DFT results

formula	space group	method	result
Sr2Au3As	Imm2	r²SCAN+rVV10	G 29 GPa; Young's modulus 76 GPa
MnV2S4	C2/m	r2SCAN meta-GGA	G 48.1 GPa; Young's modulus 119 GPa; Poisson's ratio (μ) 0.24; volumetric mass density 3.90 g/cm³; bulk modulus (K) 73.7 GPa; universal anisotropy 0.27
Zr3Pd2Al7	R-3m	r2SCAN meta-GGA	G 89.2 GPa; Young's modulus 219 GPa; Poisson's ratio (μ) 0.23; volumetric mass density 5.53 g/cm³; bulk modulus (K) 133 GPa; universal anisotropy 0.03
BaRh2O6	P-31m	r2SCAN meta-GGA	G 34.4 GPa; Young's modulus 92.0 GPa; Poisson's ratio (μ) 0.34; volumetric mass density 5.50 g/cm³; bulk modulus (K) 82.7 GPa; universal anisotropy 1.6
HfZn12	I4/mmm	r2SCAN meta-GGA	G 61.5 GPa; Young's modulus 155 GPa; Poisson's ratio (μ) 0.26; volumetric mass density 8.50 g/cm³; bulk modulus (K) 108 GPa; universal anisotropy 0.32
olivine-type Mg2GeSe4	-	r2SCAN meta-GGA	G 25.5 GPa; Young's modulus 64.9 GPa; Poisson's ratio (μ) 0.27; volumetric mass density 4.32 g/cm³; bulk modulus (K) 47.3 GPa; universal anisotropy 0.34
ScHfRu2	Fm-3m	r2SCAN meta-GGA	G 88.1 GPa; Young's modulus 228 GPa; Poisson's ratio (μ) 0.29; volumetric mass density 10.7 g/cm³; bulk modulus (K) 184 GPa; universal anisotropy 0.39
LuAuIn	P-62m	r2SCAN meta-GGA	G 46 GPa; Young's modulus 119 GPa
Ca(H2SO4)2(HSO4)2	P-1	r²SCAN+rVV10	G 10.1 GPa; Young's modulus 25.7 GPa; Poisson's ratio (μ) 0.27; volumetric mass density 2.26 g/cm³; bulk modulus (K) 15.8 GPa; universal anisotropy 3.3
ZnSb2O4	P42/mbc	r2SCAN meta-GGA	G 18.3 GPa; Young's modulus 49.2 GPa; Poisson's ratio (μ) 0.35; volumetric mass density 5.68 g/cm³; bulk modulus (K) 52.1 GPa; universal anisotropy 3.4
Mn2WSi	P4/mmm	r2SCAN meta-GGA	G 163 GPa; Young's modulus 412 GPa; Poisson's ratio (μ) 0.26; volumetric mass density 11.2 g/cm³; bulk modulus (K) 292 GPa; universal anisotropy 0.02
InSbTe3	R3m	r²SCAN+rVV10	G 10.9 GPa; Young's modulus 29.3 GPa
SrAuGe3	I4mm	r2SCAN meta-GGA	G 28.8 GPa; Young's modulus 76.4 GPa; Poisson's ratio (μ) 0.33; volumetric mass density 7.69 g/cm³; bulk modulus (K) 73.1 GPa; universal anisotropy 0.32
CoGa6Sn2	P-62m	r2SCAN meta-GGA	G 22 GPa; Young's modulus 60 GPa
BaSr2Ag2Sn2	R-3m	r2SCAN meta-GGA	G 21.0 GPa; Young's modulus 51.6 GPa; Poisson's ratio (μ) 0.23; volumetric mass density 5.56 g/cm³; bulk modulus (K) 29.3 GPa; universal anisotropy 0.52
Cu3RhO6	R3	r2SCAN meta-GGA	G 86.0 GPa; Young's modulus 227 GPa; Poisson's ratio (μ) 0.32; volumetric mass density 6.65 g/cm³; bulk modulus (K) 209 GPa; universal anisotropy 0.09
GdMoO5	P21/c	r2SCAN meta-GGA	G 29.1 GPa; Young's modulus 76.9 GPa; Poisson's ratio (μ) 0.32; volumetric mass density 5.32 g/cm³; bulk modulus (K) 67.0 GPa; universal anisotropy 1.1
BaAs	P-62m	r²SCAN+rVV10	G 18.1 GPa; Young's modulus 46.9 GPa; Poisson's ratio (μ) 0.29; volumetric mass density 4.93 g/cm³; bulk modulus (K) 37.9 GPa; universal anisotropy 0.24
ZnGaON	Pmc21	r2SCAN meta-GGA	G 72 GPa; Young's modulus 189 GPa
NiRu2Pt8	C2/m	r2SCAN meta-GGA	G 101 GPa; Young's modulus 269 GPa; Poisson's ratio (μ) 0.33; volumetric mass density 18.8 g/cm³; bulk modulus (K) 261 GPa; universal anisotropy 0.24
MgHfIrAl	F-43m	r2SCAN meta-GGA	G 72.0 GPa; Young's modulus 188 GPa; Poisson's ratio (μ) 0.30; volumetric mass density 10.8 g/cm³; bulk modulus (K) 157 GPa; universal anisotropy 1.8
Ca2Pd2Al3	C2/m	r2SCAN meta-GGA	G 39.3 GPa; Young's modulus 99.1 GPa; Poisson's ratio (μ) 0.26; volumetric mass density 4.34 g/cm³; bulk modulus (K) 65.2 GPa; universal anisotropy 1.4
Zn3NF3	Pm-3m	r2SCAN meta-GGA	G 60.3 GPa; Young's modulus 159 GPa; Poisson's ratio (μ) 0.32; volumetric mass density 5.81 g/cm³; bulk modulus (K) 144 GPa; universal anisotropy 0.00
Ti2TaC2	C2/c	r2SCAN meta-GGA	G 137 GPa; Young's modulus 335 GPa